First-principles data

NbSeI (R3m); r2SCAN+rVV10; root-mean-square displacement of Nb along one axis at 298 K: 0.082 angstrom; root-mean-square displacement of Se along one axis at 298 K: 0.092 angstrom; root-mean-square displacement of I along one axis at 298 K: 0.092 angstrom
cubic BAs (F-43m); r2SCAN-L; formation enthalpy: -0.07 eV atom⁻¹
Ge$_{2}$SiN$_{4}$ (101) surface (P2$_{1}$/m); DFT-r2SCAN (remark: may be polar); surface energy: 2.67 J/m^2
AlTaW$_{2}$O$_{8}$ (P2/c); r2SCAN+U; closest Al–O contact distance: 1.87 angstrom; closest Ta–O contact distance: 1.94 angstrom; closest W–O contact distance: 1.99 angstrom
BiIrS (P213), at 600 K; DFT-r2SCAN; phonon frequency at which cumulative κ$_{lat}$ reaches 50% of the total: 57 cm^-1; phonon frequency at which cumulative κ$_{lat}$ reaches 90% of the total: 91 cm^-1
Zr$_{2}$Cu$_{4}$Zn$_{5}$ (Fmmm); DFT-r2SCAN; closest Cu–Zn contact distance: 2.42 angstrom; Zn–Zn nearest-neighbor distance: 2.42 angstrom; closest Zr–Cu contact distance: 2.84 angstrom
LaRuCu (Imma); DFT-r2SCAN (remark: metallic, and in good metals electrons carry most of the heat); B/G: 4.73; compressional wave velocity: 4.02 km/s; S-wave velocity V$_{S}$: 1.63 km/s; mean sound velocity v$_{m}$: 1.85 km/s; Debye temp.: 210 K; minimum lattice thermal conductivity: 0.59 W/(m·K)
BaTiF$_{6}$(11-20) with a Ba$_{2}$PbO$_{4}$(101) overlayer; r2SCAN+rVV10; W$_{sep}$: 0.624 J/m^2; shortest film–substrate distance: 2.44 angstrom; interface dipole barrier: -0.786 eV